First-principles data

1. Li2Cu2SeTe (space group P-6m2): AM05 (remark: doubtful: it includes the strain energy of another functional's geometry) ΔH_f -0.46 eV per atom
2. ordered Cd0.5Hg0.25Zn0.25Te0.75S0.25 (space group Pmm2): PBEsol+D3(BJ) ΔH_f -0.31 eV per atom
3. Ba2Ca2Zn2Bi3As (space group Cm): MACE-MPA-0+D3(BJ) (machine-learned potential) ΔH_f -0.76 eV per atom
4. ordered Mg0.8Hg0.2S (space group R3m): revTPSS (remark: doubtful: it includes the strain energy of another functional's geometry) ΔH_f -1.19 eV per atom
5. Na3Sr3GaAs4 (space group P63mc): r2SCAN ΔH_f -1.01 eV per atom
6. Hf2InC MAX phase (space group P63/mmc): r2SCAN ΔH_f -0.83 eV per atom
7. Np2NCl3 (space group C2/m): r²SCAN+U ΔH_f -2.16 eV per atom
8. Zr2PdSb3 (space group P-4m2): HSE06 (remark: doubtful: it includes the strain energy of another functional's geometry) ΔH_f -0.74 eV per atom
9. Sr2V2O7 (space group Cmc21): r2SCAN ΔH_f -2.94 eV per atom
10. TlPuGeO5 (space group P-1): r2SCAN ΔH_f -2.14 eV per atom
11. ordered BaMg2PSb0.5As0.5 (space group I4mm): SevenNet-l3i5 (machine-learned potential) ΔH_f -0.84 eV per atom
12. NaBaGe (space group Cmcm): LDA ΔH_f -0.43 eV per atom